MACE-MPA-0 (machine-learned potential) predicts that Y2MnFe3Ge4 in C222 has a unit cell volume of 325.4 Å³, a number of formula units Z of 2 and a volume per atom of 16.27 Å³.

PBE predicts that HfZrS4 in R-3m has a unit cell volume (hexagonal axes) of 349.0 Å³ and a number of formula units Z of 3.

PET-MAD-S 1.6 (machine-learned potential) predicts that TaNb2Mo3 in Amm2 has a unit cell volume of 201.9 Å³, a number of atoms in the cell of 12 and a volume per atom of 16.82 Å³.

GFN1-xTB (tight binding) gives Pt2SeS in P4/mmm a unit cell volume of 71.35 Å³ and a number of formula units Z of 1.

PET-OMat-S (machine-learned potential) gives ZrMoSi in Fmmm a unit cell volume of 397.2 Å³ and a number of atoms in the cell of 24.

r2SCAN+rVV10 predicts that Rh2AgCu3 in P4/mmm has a unit cell volume (6 atoms) of 78.85 Å³.

LDA predicts that Li2PdH4 in I4/mmm has a unit cell volume (Z = 2) of 122.1 Å³ and a volume per atom of 8.721 Å³.

r2SCAN+rVV10 gives Co2AlSn2 in P-3m1 a unit cell volume (Z = 1) of 78.35 Å³.

r²SCAN predicts that Sc5Si2Sb2 in Cmce has a unit cell volume of 774.4 Å³ and a number of formula units Z of 4.

PBEsol gives Ag2Cu in I4/mmm a unit cell volume (Z = 2) of 89.53 Å³.

r2SCAN+U gives Rb2Mn2HCl5 in P4/mmm a unit cell volume of 238.2 Å³ and a number of atoms in the cell of 10.

r²SCAN gives NH4H in F-43m a unit cell volume (24 atoms) of 223.9 Å³.

PET-MAD-S 1.6 (machine-learned potential) predicts that YPt2PbP in P4/nmm has a unit cell volume of 204.7 Å³, a number of atoms in the cell of 10 and a volume per atom of 20.47 Å³.

LDA gives In2SeS in R3m a unit cell volume (hexagonal axes) of 313.4 Å³ and a number of formula units Z of 3.

PBEsol gives Pd4Pt2Ge3 in Amm2 a unit cell volume of 269.1 Å³ and a number of atoms in the cell of 18.

PBE predicts that K3B6O10Br in R3m has a unit cell volume (hexagonal axes, Z = 3) of 817.8 Å³.

MS-PBEl predicts that B31 NiSi has a unit cell volume of 94.62 Å³, a number of atoms in the cell of 8 and a volume per atom of 11.83 Å³.

PET-OMAD-S (machine-learned potential) predicts that rock-salt VO in Fm-3m has a unit cell volume of 70.09 Å³ and a number of formula units Z of 4.

r2SCAN+rVV10 gives TlHoGeCl6 in P312 a unit cell volume of 272.3 Å³ and a number of formula units Z of 1.

PBE predicts that Co2HfSi2 in I4/mmm has a unit cell volume (10 atoms) of 134.5 Å³.

PBEsol gives ZnPd2Ag in Fm-3m a unit cell volume of 235.3 Å³, a number of formula units Z of 4 and a volume per atom of 14.70 Å³.

r2SCAN+rVV10 gives NaLi2CuBr4 in I-42m a unit cell volume (Z = 2) of 413.9 Å³.

LDA gives Cs2TlAlCl6 in Fm-3m a unit cell volume of 1134 Å³ and a number of formula units Z of 4.

r2SCAN+SOC gives Rb2NaIrBr6 in P-3m1 a unit cell volume of 335.1 Å³, a number of formula units Z of 1 and a volume per atom of 33.51 Å³.

r2SCAN+U predicts that ZnV3O8 in Iba2 has a unit cell volume (96 atoms) of 1183 Å³.

MACE-MPA-0 (machine-learned potential) predicts that Rh2In2Sn in P4/mbm has a unit cell volume of 192.8 Å³, a number of formula units Z of 2 and a volume per atom of 19.27 Å³.

r²SCAN predicts that Ruddlesden-Popper Ba2SnO4 has a unit cell volume (14 atoms) of 230.6 Å³.

r²SCAN predicts that SrNiC in C2/m has a unit cell volume of 2770 Å³ and a number of formula units Z of 50.

HSE06 predicts that ScAg3As2O8 in C2/m has a unit cell volume of 381.0 Å³, a number of atoms in the cell of 28 and a volume per atom of 13.61 Å³.

MACE-MPA-0 (machine-learned potential) gives MnFe3Sn2F12 in C2 a unit cell volume (36 atoms) of 562.0 Å³ and a volume per atom of 15.61 Å³.

r²SCAN predicts that SiGe2P4 in Fd-3m has a unit cell volume of 1034 Å³, a number of formula units Z of 8 and a volume per atom of 18.47 Å³.

PBEsol+D3(BJ) predicts that Sr6N2BiAs in Fm-3m has a unit cell volume (40 atoms) of 1029 Å³.